{"formula": "CaTl3", "sg": "Pm-3m", "xc": "r2SCAN", "ρ [g/cm³]": 9.68, "formation energy with respect to competing phases [meV atom⁻¹]": -10, "E_coh [eV/atom]": 2.37, "electronic DOS g(E_F) [per eV per atom]": 0.50}
{"formula": "MgCdZnO3", "sg": "Cm, no. 8", "case": "(001) plane strained biaxially by +1%", "xc": "LDA", "remark": "doubtful", "hole effective mass (harmonic mean over directions) [m0]": 0.535}
{"formula": "GaAl2P3", "sg": "I-4m2, no. 119", "xc": "PBEsol", "softest optical mode frequency at q = 0 (negative if unstable) [cm-1]": 107.1, "mean κ_lat (T = 300 K) [W/mK]": 39.33, "κ_lat ⊥ c at 300 K [W/mK]": 43.85, "average lattice thermal conductivity of the isotopically pure crystal at 300 K [W/mK]": 40.13}
{"formula": "ammonium chloride (NH4Cl)", "sg": "P-43m, no. 215", "xc": "HSE06", "theoretical band gap [eV]": 6.59}
{"formula": "WMo3", "sg": "P4/mmm, no. 123", "xc": "PBE", "V/N [Å3/atom]": 15.8}
{"formula": "AgF", "sg": "F-43m", "xc": "r2SCAN", "total magnetic moment per atom [μ_B/atom]": 0.00}
{"formula": "ScNbNi6", "sg": "Pmm2, no. 25", "xc": "r2SCAN", "total magnetic moment per atom [μ_B/atom]": 0.00}
{"formula": "Heusler ScNi2Al", "xc": "LDA", "DOS within ~0.2 eV of E_F [states/eV per atom]": 0.555, "⟨v_F⟩ [10⁵ m/s]": 5.052}